Computed values

HSE06+BSE predicts that LiYTi2O6 (No. 146) (-0.5% uniaxial deformation along [11-20]) has a binding energy of the lowest direct exciton of 0.683 eV, an energy of the lowest bright exciton of 4.375 eV and a refractive index at 589 nm with excitons of 2.409. PBE0 predicts that Sr2Hf3O8 (No. 12) has a net magnetic moment of 0.00 μB per atom.